[r2SCAN] sodium actinium technetium oxide NaAcTc2O8 [I-4, No. 82]: electron band mass = 2.50 m_0
[r2SCAN] yttrium nitride YN [P6_3/mmc, No. 194]: density = 5.88 g/cm³, cohesive energy (E_coh) = 6.21 eV atom⁻¹ [experiment: YN (Fm-3m): density 5.89 g/cm³ (X-ray density), cohesive energy 1197 kJ/mol (heats of formation)]
[r2SCAN] tungsten aluminum silicide WAlSi [P3_212, No. 153]: shear modulus = 139 GPa, Young's modulus E = 340 GPa
[r2SCAN] TiTe2O6 [P2_1/c, No. 14], at T = 300 K: third-order force as a percentage of the second-order force for classical thermal displacements = 16, percentage contribution of four-phonon processes to the scattering of heat-carrying phonons = 22, percentage of lattice thermal conductivity from wave-like tunnelling = 28
[r2SCAN+rVV10] ordered SnTe0.2Se0.8 [C2/m, No. 12]: 11 component of the elastic stiffness tensor in Voigt notation = 81.1 GPa, 12 component of the elastic stiffness tensor in Voigt notation = 47.8 GPa, 13 component of the elastic stiffness tensor in Voigt notation = 30.0 GPa, 22 component of the elastic stiffness tensor in Voigt notation = 94.9 GPa, 23 component of the elastic stiffness tensor in Voigt notation = 18.2 GPa, 33 component of the elastic stiffness tensor in Voigt notation = 105 GPa
[r2SCAN] Sc2SiTe [Cmcm]: heat of formation = -1.09 eV atom⁻¹
[r2SCAN] copper cadmium oxide Cu2CdO4 [I4_1/a, No. 88], at T = 300 K: ω at 50% κph accumulation (100 nm grains) = 77 1/cm, ω at 90% κph accumulation (100 nm grains) = 224 1/cm
[r2SCAN shifted to the HSE06 gap] barium protactinium plutonium oxide Ba2PaPuO6 [P2_1/c, No. 14]: photon energy at which the direct absorption coefficient reaches 1 μm⁻¹ = 2.83 eV, calculated offset of the absorption onset above the band gap = 0.08 eV, photon energy at which the direct absorption coefficient reaches 10 μm⁻¹ = 3.51 eV, α at 589 nm (direct transitions only) = 0.00 per μm, theoretical maximum power conversion efficiency of a 0.5 μm thick solar cell from direct absorption = 5.6 %